Simulation summary

When CNNbTi (R3m) is calculated with DFT (LDA), the unit cell volume (hexagonal axes) is 120.1 Å³ and the number of atoms in the cell is 12.

We ran DFT-r2SCAN on BiCu₅Y₁₂ (Immm) and found that its unit cell volume is 945.4 Å³, its number of atoms in the cell is 36 and its volume per atom is 26.26 Å³.

When HfN₅Nb₂Zr₂ (R3m) is calculated with DFT-r2SCAN, the unit cell volume (hexagonal axes, Z = 3) is 342.5 Å³ and the volume per atom is 11.42 Å³.

We ran r2SCAN+rVV10 on As₂GeSe₅ (P1) and found that its unit cell volume (Z = 2) is 421.8 Å³.

When MoNTi (P4/nmm) is calculated with MS-B86bl, the unit cell volume is 71.12 Å³, the number of formula units Z is 2 and the volume per atom is 11.85 Å³.

We ran DFT-PBEsol on beta-osmium tetraphosphide and found that its unit cell volume (15 atoms) is 231.7 Å³.

We ran PET-OMAD-S (machine-learned potential) on Ir₃Pt (Pm3̄m) and found that its unit cell volume is 57.01 Å³, its number of atoms in the cell is 4 and its volume per atom is 14.25 Å³.

We ran r2SCAN+D3(BJ) on HS₂Sb (R3m) and found that its unit cell volume (hexagonal axes, Z = 3) is 190.0 Å³ and its volume per atom is 15.84 Å³.